DFT results

Q: What does r2SCAN+rVV10 give for Sr2Bi2Se5 in P-3m1?
A: The elastic stiffness constant C11 is 83.0 GPa, the elastic stiffness constant C12 is 23.3 GPa, the elastic stiffness constant C13 is 23.9 GPa, the elastic stiffness constant C33 is 46.0 GPa, the elastic stiffness constant C44 is 25.6 GPa and the elastic stiffness constant C14 is -11.9 GPa.

Task: estimate the r2SCAN+rVV10 result for C₇H₁₄Ag₂N₄S₂ in No. 2.
Answer: elastic stiffness constant C11 31.3 GPa, elastic stiffness constant C12 13.0 GPa, elastic stiffness constant C13 14.9 GPa, elastic stiffness constant C22 24.7 GPa, elastic stiffness constant C23 13.6 GPa and elastic stiffness constant C33 20.0 GPa

Q: What does r2SCAN give for AgScW2O8 in C2/c?
A: The elastic stiffness constant C44 is 55.9 GPa, the elastic stiffness constant C55 is 57.7 GPa, the elastic stiffness constant C66 is 32.3 GPa, the elastic stiffness constant C15 is -0.4 GPa, the elastic stiffness constant C25 is -15.4 GPa and the elastic stiffness constant C35 is 9.0 GPa.

Task: estimate the r2SCAN+U+rVV10 result for C₂H₁₄F₂Fe₂N₂O₁₀S₂ in No. 2.
Answer: elastic stiffness constant C24 -2.9 GPa, elastic stiffness constant C25 3.6 GPa, elastic stiffness constant C26 1.3 GPa, elastic stiffness constant C34 -2.1 GPa, elastic stiffness constant C35 0.3 GPa and elastic stiffness constant C36 -4.2 GPa

Q: What does r2SCAN give for Hf4Ga2CN in P-3m1?
A: The elastic stiffness constant C11 is 298 GPa, the elastic stiffness constant C12 is 70.0 GPa, the elastic stiffness constant C13 is 107 GPa, the elastic stiffness constant C33 is 265 GPa, the elastic stiffness constant C44 is 118 GPa and the elastic stiffness constant C14 is 1.1 GPa.

Q: What does r2SCAN give for NNb in No. 109?
A: The elastic stiffness constant C11 is 726 GPa, the elastic stiffness constant C12 is 151 GPa, the elastic stiffness constant C13 is 147 GPa, the elastic stiffness constant C33 is 645 GPa, the elastic stiffness constant C44 is 221 GPa and the elastic stiffness constant C66 is 238 GPa.

Task: estimate the r2SCAN result for MgZr₂ in No. 139.
Answer: elastic stiffness constant C11 127 GPa, elastic stiffness constant C12 18.0 GPa, elastic stiffness constant C13 41.5 GPa, elastic stiffness constant C33 102 GPa, elastic stiffness constant C44 45.3 GPa and elastic stiffness constant C66 8.9 GPa

Q: What does r2SCAN+U give for MgNiO₆Y₂ in No. 148?
A: The elastic stiffness constant C15 is -21.7 GPa.

Q: What does r2SCAN+rVV10 give for F₂O₆P₂Sn in No. 147?
A: The elastic stiffness constant C11 is 95.1 GPa, the elastic stiffness constant C12 is -2.8 GPa, the elastic stiffness constant C13 is 17.1 GPa, the elastic stiffness constant C33 is 33.2 GPa, the elastic stiffness constant C44 is 19.1 GPa and the elastic stiffness constant C14 is -7.9 GPa.

Task: estimate the r2SCAN result for Au₃Co₂Zr₃ in No. 189.
Answer: elastic stiffness constant C11 251 GPa, elastic stiffness constant C12 105 GPa, elastic stiffness constant C13 104 GPa, elastic stiffness constant C33 208 GPa and elastic stiffness constant C44 64.6 GPa

Q: What does r2SCAN+rVV10 give for AsBi₃Ga₄ in No. 215?
A: The elastic stiffness constant C11 is 76.0 GPa, the elastic stiffness constant C12 is 37.1 GPa and the elastic stiffness constant C44 is 35.4 GPa.

Q: What does r2SCAN give for C₄Ta₄Y in No. 87?
A: The elastic stiffness constant C16 is 49.0 GPa.

Q: What does r2SCAN give for Ti2Mn2Rh2GaAl in P-4m2?
A: The elastic stiffness constant C11 is 277 GPa, the elastic stiffness constant C12 is 46.8 GPa, the elastic stiffness constant C13 is 123 GPa, the elastic stiffness constant C33 is 212 GPa, the elastic stiffness constant C44 is 101 GPa and the elastic stiffness constant C66 is 12.7 GPa.

Task: estimate the r2SCAN and HSE06 result for MgMnS₂ in No. 160.
Answer: elastic stiffness constant C11 93.1 GPa, elastic stiffness constant C12 47.5 GPa, elastic stiffness constant C13 41.5 GPa, elastic stiffness constant C33 98.4 GPa, elastic stiffness constant C44 16.9 GPa and elastic stiffness constant C14 -8.2 GPa

Task: estimate the r2SCAN result for V2CrSi6 in C222.
Answer: elastic stiffness constant C11 416 GPa, elastic stiffness constant C12 57.6 GPa, elastic stiffness constant C13 79.3 GPa, elastic stiffness constant C22 392 GPa, elastic stiffness constant C23 77.9 GPa and elastic stiffness constant C33 437 GPa

Task: estimate the r2SCAN result for Co₆CrV in No. 187.
Answer: elastic stiffness constant C11 363 GPa, elastic stiffness constant C12 135 GPa, elastic stiffness constant C13 69.6 GPa, elastic stiffness constant C33 359 GPa and elastic stiffness constant C44 108 GPa

Task: estimate the r2SCAN+rVV10 result for In₄Te₃ in No. 58.
Answer: elastic stiffness constant C44 30.2 GPa, elastic stiffness constant C55 16.8 GPa and elastic stiffness constant C66 17.5 GPa

Q: What does r2SCAN give for MgO₆TeZn₂ in No. 15?
A: The elastic stiffness constant C44 is 50.3 GPa, the elastic stiffness constant C55 is 36.7 GPa, the elastic stiffness constant C66 is 46.8 GPa, the elastic stiffness constant C15 is 40.4 GPa, the elastic stiffness constant C25 is 10.5 GPa and the elastic stiffness constant C35 is 9.0 GPa.

Task: estimate the r2SCAN+rVV10 result for C₅H₁₄AsF₃O₂P₂ in No. 2.
Answer: elastic stiffness constant C45 1.5 GPa, elastic stiffness constant C46 -1.3 GPa and elastic stiffness constant C56 0.7 GPa

Task: estimate the r2SCAN+U result for Ca4Mn3SbO12 in P-1.
Answer: elastic stiffness constant C11 290 GPa, elastic stiffness constant C12 122 GPa, elastic stiffness constant C13 123 GPa, elastic stiffness constant C22 280 GPa, elastic stiffness constant C23 114 GPa and elastic stiffness constant C33 297 GPa

Q: What does r2SCAN+rVV10 give for NbS2 in R-3m?
A: The elastic stiffness constant C11 is 157 GPa, the elastic stiffness constant C12 is 40.5 GPa, the elastic stiffness constant C13 is 11.5 GPa, the elastic stiffness constant C33 is 50.9 GPa, the elastic stiffness constant C44 is 6.4 GPa and the elastic stiffness constant C14 is 0.0 GPa.

Task: estimate the r2SCAN result for HO₅Rb₅Si in No. 12.
Answer: elastic stiffness constant C46 0.0 GPa

Task: estimate the r2SCAN+rVV10 result for GeI₂La₂ in No. 164.
Answer: elastic stiffness constant C11 59.2 GPa, elastic stiffness constant C12 18.3 GPa, elastic stiffness constant C13 11.9 GPa, elastic stiffness constant C33 30.2 GPa, elastic stiffness constant C44 8.1 GPa and elastic stiffness constant C14 -0.8 GPa

Q: What does r2SCAN give for FeCo6 in I4/mmm?
A: The elastic stiffness constant C11 is 291 GPa, the elastic stiffness constant C12 is 161 GPa, the elastic stiffness constant C13 is 162 GPa, the elastic stiffness constant C33 is 287 GPa, the elastic stiffness constant C44 is 156 GPa and the elastic stiffness constant C66 is 156 GPa.